Computed values

SrCdB2O5 (space group C2/c) / DFT-r2SCAN (remark: without LO-TO splitting) / highest phonon wavenumber at q = 0 (without LO–TO splitting): 1415 cm⁻¹
MnIn2SnO6 (space group R3), at 600 K / r²SCAN+U / lattice contribution to the thermal conductivity along a within one grain of size 100 nm: 3.3 W/(m K) / phonon thermal conductivity in the b direction inside one 100 nm grain: 3.3 W/(m K) / κ_L along c in a single 100 nm grain: 3.0 W/(m K)
Ba4Au5Ge3 (space group Cm) / DFT-r2SCAN / plasma energy: 1.83 eV / root mean square (RMS) electron velocity on the Fermi surface: 3.46 ×10⁵ m/s / resistivity–mean free path product (ρλ): 55.0 ×10⁻¹⁶ Ω m² / plasma frequency along the direction where it is lowest: 0.88 eV / Drude plasma energy (maximum over directions): 2.49 eV / ρ_0λ along the best axis: 31.3 ×10⁻¹⁶ Ω m²
cubic BiIrS (space group P2_13) / DFT-r2SCAN / second-order elastic constant C11: 273 GPa / second-order elastic constant C12: 69.8 GPa / second-order elastic constant C44: 70.7 GPa
Ta8Sn (space group I4/mmm) / DFT-r2SCAN / mean atomic volume: 18.4 Å3/atom
rhombohedral MgHfS3 (space group R-3) / r²SCAN+rVV10 / E_form: -1.73 eV atom⁻¹
triclinic C9H10EuNO12 (space group P-1) / DFT-HSE06 / theoretical minimum direct band gap: 2.94 eV
rhombohedral CdGaPSe (space group R3m) / DFT-PBEsol / compression modulus: 66 GPa